Simulation summary

Q: What does DFT-PBEsol give for V2CrRuN4 (vanadium chromium ruthenium nitride) in No. 156 (uniaxially strained by -1.2% along [1-100])?
A: The density of states within about 0.2 eV of the Fermi level is 0.595 states/eV per atom, the energy relative to the unstrained cell is 2.005 meV/atom and the uniaxial stress, positive in tension is -6.222 GPa.

Q: What does hybrid DFT (HSE06) give for the Hf-Zr-Mo-Pt compound HfZrMoPt in No. 99?
A: The density of states within about 0.2 eV of the Fermi level is 0.534 states/eV per atom and the mean Fermi velocity is 4.744 10⁵ m/s.

Q: What does PBEsol+SOC give for the Cu-Co compound CuCo5 in No. 65?
A: The density of states within about 0.2 eV of the Fermi level is 1.044 states/eV per atom, the largest spin moment on one atom is 1.719 μB and the largest orbital moment on one atom, in size is 0.088 μB.

Q: What does r²SCAN+SOC give for TiNb2RuN2 (titanium niobium ruthenium nitride) in No. 44?
A: The density of states within about 0.2 eV of the Fermi level is 0.460 states/eV per atom.

Task: estimate the PBEsol+SOC result for NdCuO3 (neodymium copper oxide) in No. 221.
Answer: density of states within about 0.2 eV of the Fermi level 1.275 states/eV per atom, largest spin moment on one atom 2.792 μB and largest orbital moment on one atom, in size 2.573 μB

Task: estimate the r²SCAN+D3(BJ) result for a (100) slab of La-Rh-Au compound La2Rh2Au in No. 127 (film thickness 3.7 Å).
Answer: density of states within about 0.2 eV of the Fermi level 0.632 states/eV per atom

Q: What does r²SCAN+rVV10+SOC give for the Zr-Cu-Ga compound ZrCu2Ga in No. 225 (uniaxially strained by -2.25% along [111])?
A: The density of states within about 0.2 eV of the Fermi level is 0.279 states/eV per atom, the mean Fermi velocity is 7.874 10⁵ m/s, the energy relative to the unstrained cell is 4.374 meV/atom and the uniaxial stress, positive in tension is -4.591 GPa.

Task: estimate the DFT-PBEsol result for the (100) surface of NbNiGe in Pnma (9.4 Å film).
Answer: density of states within about 0.2 eV of the Fermi level 0.925 states/eV per atom

Task: estimate the DFT-PBEsol result for the Mo-Ni compound MoNi5 in No. 189 (at a pressure of 20 GPa).
Answer: density of states within about 0.2 eV of the Fermi level 1.052 states/eV per atom

Q: What does r²SCAN+D4 give for CaCu2Ga in R-3m (on the lattice of CaCu2Al)?
A: The density of states within about 0.2 eV of the Fermi level is 0.390 states/eV per atom and the mean Fermi velocity is 7.661 10⁵ m/s.

Q: What does SCAN give for the Ta-Al-Cu compound TaAl2Cu in No. 123?
A: The density of states within about 0.2 eV of the Fermi level is 0.256 states/eV per atom and the mean Fermi velocity is 6.676 10⁵ m/s.

Task: estimate the r²SCAN+rVV10 result for the Ru-Rh-Al compound RuRh4Al5 in No. 123 (at the lattice parameters of RuCo4Al5).
Answer: density of states within about 0.2 eV of the Fermi level 0.192 states/eV per atom

Q: What does DFT (LDA) give for Ba3Ga2Ge2 in Immm (+1.2% biaxial strain in the (001) plane)?
A: The density of states within about 0.2 eV of the Fermi level is 0.352 states/eV per atom.

Q: What does r²SCAN+SOC give for the W-Cu compound WCu in No. 194?
A: The density of states within about 0.2 eV of the Fermi level is 0.993 states/eV per atom and the mean Fermi velocity is 2.721 10⁵ m/s.

Task: estimate the DFT (r2SCAN) result for the Y-Co-Zn compound Y3Co2Zn4 in No. 174.
Answer: density of states within about 0.2 eV of the Fermi level 0.758 states/eV per atom

Q: What does optB88-vdW give for the Sc-Ag compound Sc2Ag3 in No. 139 (at a pressure of 7.5 GPa)?
A: The density of states within about 0.2 eV of the Fermi level is 0.690 states/eV per atom.

Task: estimate the WC result for full-Heusler SnNi2Ti.
Answer: density of states within about 0.2 eV of the Fermi level 0.659 states/eV per atom and mean Fermi velocity 3.000 10⁵ m/s

Q: What does DFT (LDA) give for Cu4BP in No. 123?
A: The density of states within about 0.2 eV of the Fermi level is 0.393 states/eV per atom.

Task: estimate the DFT (r2SCAN) result for ordered Al0.75Ga0.25 in No. 221 (remark: doubtful).
Answer: density of states within about 0.2 eV of the Fermi level 0.358 states/eV per atom

Q: What does MGGAC give for Si3C2 in No. 8?
A: The density of states within about 0.2 eV of the Fermi level is 0.127 states/eV per atom.

Q: What does DFT (LDA) give for WTaCN in No. 25?
A: The density of states within about 0.2 eV of the Fermi level is 0.090 states/eV per atom.

Task: estimate the HSE12 result for Fe2Co in P-3m1.
Answer: density of states within about 0.2 eV of the Fermi level 0.139 states/eV per atom, spin polarisation near the Fermi level 62.12 % and largest spin moment on one atom 3.438 μB

Task: estimate the r²SCAN+rVV10 result for Sc2MgSi2 (scandium magnesium silicide) in No. 127 (at the lattice parameters of Sc2AlSi2) (remark: doubtful).
Answer: density of states within about 0.2 eV of the Fermi level 0.351 states/eV per atom

Q: What does DFT-PBEsol give for the La-Li-Cu-Ni compound LaLiCu2Ni2 in No. 164 (+2% biaxial strain parallel to (10-10))?
A: The density of states within about 0.2 eV of the Fermi level is 0.520 states/eV per atom, the energy relative to the unstrained cell is 3.765 meV/atom and the mean in-plane stress, positive in tension is 2.096 GPa.